Calculated properties

crystal; space group; system; theory; result
rhombohedral InCoF6; R-3; -; PBEsol+SOC; "N(E) within ~0.2 eV of EF 0.776 states/eV per atom; max. atomic spin moment ms 3.101 μ_B; largest absolute orbital contribution to an atom's magnetic moment 0.268 μ_B"
Fe5CoNi4; -; (110) film, ~8 Å thick ({310} of the parent tetragonal lattice); rev-vdW-DF2; "N(E) within ~0.2 eV of EF 0.986 states/eV per atom; electron spin polarization in an energy window around EF -57.64 %; max. atomic spin moment ms 2.922 μ_B"
trigonal MoNbCSn; P-3m1; -; HSE06; N(E) within ~0.2 eV of EF 0.445 states/eV per atom
tetragonal Sc2HfAlN; P4/mmm; lattice parameters set to Sc2TiAlN values; LDA; N(E) within ~0.2 eV of EF 0.468 states/eV per atom
tetragonal BaLaBi; I4/mmm; -; HSE06; N(E) within ~0.2 eV of EF 0.879 states/eV per atom
hexagonal Zr3Pt2LiZn3; P-62m; -; r2SCAN+SOC; N(E) within ~0.2 eV of EF 0.521 states/eV per atom
Rh4Co5Ni; P-6m2; -; PBEsol; "N(E) within ~0.2 eV of EF 1.275 states/eV per atom; electron spin polarization in an energy window around EF -11.80 %; max. atomic spin moment ms 1.738 μ_B"
orthorhombic Y2Ru2Zn; Immm; -; LDA; N(E) within ~0.2 eV of EF 0.816 states/eV per atom
tetragonal ZrIr4Sn6 (0 0 1); I-42m; 14.4 Å thick; SOGGA; N(E) within ~0.2 eV of EF 0.502 states/eV per atom
Mn3ZnGe2; P6/mmm; on the lattice of Mn3SnGe2; PBEsol; "N(E) within ~0.2 eV of EF 0.790 states/eV per atom; electron spin polarization in an energy window around EF -15.57 %; max. atomic spin moment ms 2.268 μ_B; MAE per atom (> 0 for easy axis) -0.098 meV per atom; volumetric magnetocrystalline anisotropy Kmc (positive for easy axis, negative for easy plane) -1.017 MJ/m³; orbital magnetic moment of the most magnetic element 0.011 μ_B"
rhombohedral Sc4SeO2; R-3m; -; r²SCAN; N(E) within ~0.2 eV of EF 0.462 states/eV per atom
TaNbGe; P-62m; -; PBEsol; N(E) within ~0.2 eV of EF 0.918 states/eV per atom
orthorhombic WNb2C3; Amm2; -; r2SCAN+rVV10; N(E) within ~0.2 eV of EF 0.571 states/eV per atom
tetragonal Rh2Pd (1 0 0); I4/mmm; 4.0 Å thick; SOGGA; N(E) within ~0.2 eV of EF 2.079 states/eV per atom
hexagonal RuAl5; P-62m; -; r²SCAN; "N(E) within ~0.2 eV of EF 0.398 states/eV per atom; ħω_p (directional average) 4.194 eV; basal-plane Drude plasma energy ħω_p 4.017 eV; intraband plasma frequency ωp (E ∥ c) 4.527 eV; product of resistivity and electron mean free path, averaged over directions 15.51 10⁻¹⁶ Ω m²; product of resistivity and electron mean free path in the ab plane 17.88 10⁻¹⁶ Ω m²"
hexagonal Mo3Co2Ni; P-6m2; -; vdW-DF-cx; N(E) within ~0.2 eV of EF 1.223 states/eV per atom
orthorhombic Sr2Os4GeP3; Amm2; -; r²SCAN; N(E) within ~0.2 eV of EF 0.378 states/eV per atom
orthorhombic AlSn3Cu2; Fmm2; -1.2% uniaxial strain parallel to [010]; PBEsol+D3; N(E) within ~0.2 eV of EF 0.367 states/eV per atom
rhombohedral Cd2HgO3 (10-10); R-3m; 4.9 Å thick; PBEsol; N(E) within ~0.2 eV of EF 0.347 states/eV per atom
TiPtAu; P4/nmm; -; LDA (VWN); N(E) within ~0.2 eV of EF 0.437 states/eV per atom
rhombohedral Zr4VN5; R-3m; -; PBEsol; N(E) within ~0.2 eV of EF 0.449 states/eV per atom
tetragonal Ge3C2; I-4m2; under an applied pressure of 4 GPa; r2SCAN+rVV10; N(E) within ~0.2 eV of EF 0.293 states/eV per atom
monoclinic Rh4Ni3; Cm; -; optPBE-vdW; "N(E) within ~0.2 eV of EF 1.620 states/eV per atom; electron spin polarization in an energy window around EF -11.71 %; max. atomic spin moment ms 0.560 μ_B"
trigonal Pt2NiAuAl6; P3m1; -; vdW-DF2; N(E) within ~0.2 eV of EF 0.191 states/eV per atom